DFT results

Compound	Space group	Functional	Plasma frequency [eV]	Rms Fermi velocity [×10⁵ m/s]	Resistivity times mean free path [×10⁻¹⁶ Ω m²]	Lowest plasma frequency [eV]	Highest plasma frequency [eV]	Resistivity times mean free path along best axis [×10⁻¹⁶ Ω m²]
Pt3AuO6	Cmmm, #65	r2SCAN meta-GGA	2.14	3.66	42.0	1.43	2.99	22.7
Ca2LaAg3	Cmmm, #65	r2SCAN meta-GGA	4.34	5.33	15.0	3.63	4.80	13.4